Sr2Au2GeSi [P4mm] by PBEsol => lowest Γ-point phonon frequency excluding acoustic modes (imaginary reported as negative) 40.28 1/cm, 300 K lattice-scattering resistivity in the basal plane 61.76 μΩ-cm, phonon-limited electrical resistivity ρc at 300 K 216.5 μΩ-cm, e-ph coupling constant 0.887, electronic MFP λe (T = 300 K) 2.527 nm
KSrGeO3F [P-6m2] by PBEsol => V/N 18.9 Å^3/atom
cotunnite HfO2, missing oxygen atom, crystallographic site 4c, frac. coords. [0.48, 0.25, 0.84] by DD-RSH-CAM (remark: further charges may be stable) => ε(2+/0) − Ev 4.19 eV, Ec − ε(2+/0) 1.47 eV
Ba2Pd2SbAs [P-6m2] by r2SCAN+rVV10 => C11 113 GPa, C12 74.5 GPa, C13 30.8 GPa, C33 82.7 GPa, C44 25.4 GPa
ZnO [P6_3mc], n-type conduction by HSE06 + spin-orbit coupling => 300 K Seebeck coefficient when doped to 1e+18 carriers per cubic centimeter -314 μV/K, 300 K Seebeck coefficient when doped to 1e+19 carriers per cubic centimeter -136 μV/K, 300 K Seebeck coefficient when doped to 1e+20 carriers per cubic centimeter -42 μV/K
Ag2ZrTeO6 [R-3] by r2SCAN => square root of the c-axis mean-square displacement (MSD) of Ag at 298 K 0.120 Å, root mean square atomic displacement (Ag, ⊥ c, 298 K) 0.091 Å, square root of the c-axis mean-square displacement (MSD) of Zr at 298 K 0.060 Å, root mean square atomic displacement (Zr, ⊥ c, 298 K) 0.059 Å, square root of the c-axis mean-square displacement (MSD) of Te at 298 K 0.052 Å, root mean square atomic displacement (Te, ⊥ c, 298 K) 0.051 Å
V6SiC3 [P2_1/m] by r2SCAN => volume-normalized absorption cross section of a small nanosphere in water (400–700 nm) 14 μm²/μm³, volume-normalized absorption cross section of a small nanosphere in water (700–1350 nm) 4.4 μm²/μm³
Ti5In, (010)-oriented film, ≈12-Å-thick layer by rMS-RPBEl => work function φ 3.70 eV
amorphous Ge19As17S33Se31 by r2SCAN with HSE06's shift (remark: a learned potential made the glass; this method failed a lab check: Tauc gap, between like materials) => computed Eg (Tauc) 2.091 eV
La3Zn2Ga [P4/mmm], -0.75% biaxial strain parallel to (100) by HSE06 (remark: without LO-TO splitting) => highest-frequency Γ mode without LO–TO splitting 120 1/cm
FeSi3 [P21/m] by r2SCAN (remark: metallic, and in good metals electrons carry most of the heat) => ratio of bulk to shear moduli (K/G) 1.46, P-wave velocity VP 8.34 km/s, transverse sound velocity 4.99 km/s, mean acoustic wave velocity 5.52 km/s, Debye temperature 688 K, amorphous limit of the lattice thermal conductivity 1.8 W/m-K
CuIn2SeS3 [P1] by r2SCAN => average Bader volume of Cu 13.9 Å³, average Bader volume of In 19.3 Å³, average Bader volume of Se 31.2 Å³, average Bader volume of S 28.6 Å³
Co3Ni [P21/m] by r2SCAN => V/N 10.6 Å^3/atom
V3CrC [C2/m] by r2SCAN => V 3d partial density of states at the Fermi level per eV per V atom 0.44, Cr 3d partial density of states at the Fermi level per eV per Cr atom 0.26, C 2p partial density of states at the Fermi level per eV per C atom 0.047
cubic SrTiO3 [Pm-3m], hafnium-for-strontium substitution by r2SCAN with HSE06 band edges (remark: further charges may be stable; The perfect crystal gains by a distortion that a defect or a carrier set off in another calculation, so it is probably unstable at 0 K, and these numbers are for the undistorted form) => ε(2+/+) − Ev 3.33 eV, Ec − ε(2+/+) 0.00 eV, ε(+/0) − Ev 3.34 eV, Ec − ε(+/0) 0.00 eV
CoNiCuAl2 [P3m1] by PET-OMat-S (machine-learned potential) => E_form -0.27 eV atom⁻¹
β-WB [Cmcm], +1% uniaxial strain along [001] by PBEsol => density of electronic states g(E) within roughly 0.2 eV on either side of the Fermi level 0.390 states/eV per atom, mean Fermi velocity ⟨vF⟩ 6.719 10⁵ m/s, energy relative to the unstrained structure 1.310 meV/atom, uniaxial stress (tension positive) 4.093 GPa
pyrite-type MgSe2 [Pa-3] by r2SCAN => average Bader charge of Mg 1.67 e, average Bader charge of Se -0.83 e
Ge2Sn5C [Amm2] by PBEsol+SOC (remark: doubtful: it includes the strain energy of another functional's geometry) => E_form 0.41 eV atom⁻¹
Pt6Ag2Zn [Fmmm], +1.2% biaxial strain in the (001) plane by PET-OMAD-S (machine-learned potential) => V/N 15.2 Å^3/atom
Ag2BiAsSe4 [Imma], at a pressure of 3 GPa by PBEsol => computed electronic band gap 0.00 eV
Hf3PtCu2Zn3 [P-62m] by r2SCAN => E_form -0.42 eV atom⁻¹
SrYGa3O7 [Cmm2], electrons by r2SCAN + spin-orbit coupling => maximum power factor divided by relaxation time at 300 K 2.6 ×10¹⁰ W/(m K² s), maximum power factor divided by relaxation time at 600 K 7.1 ×10¹⁰ W/(m K² s), maximum power factor divided by relaxation time at 900 K 13 ×10¹⁰ W/(m K² s)
cubic ScN, oxygen-for-nitrogen substitution, in the growth limit that most favours this defect by r2SCAN with HSE06 band edges (remark: further charges may be stable; Its formation energy is below zero at every Fermi level, so either the crystal takes up this defect in bulk, or a competing phase that would limit it isn't listed) => E_form (EF at midgap) -1.01 eV